Simulation summary

compound  space group  case  method  result
Al4Fe5Si  P4/mmm, #123  +3% biaxial strain in the (110) plane  GGA-PBEsol  DOS near EF (about ±0.2 eV) 1.075 states/eV per atom; DOS spin polarization near EF -63.09 %; maximum spin magnetic moment on a single atom 0.796 Bohr magnetons; E_strain 24.25 meV per atom; avg. in-plane stress (+ = tension) 10.64 GPa
BaAu4Sn6  P-6m2  119Sn Mössbauer spectrum  r²SCAN  average isomer shift relative to CaSnO3 or SnO2 2.65 mm/s
Ga6Mg2Ba  Immm, #71  -  r²SCAN  heat of formation -0.3 eV/atom
SiGe(100) with a Bi overlayer  -  -  r²SCAN  specific interfacial energy 0.531 J m⁻²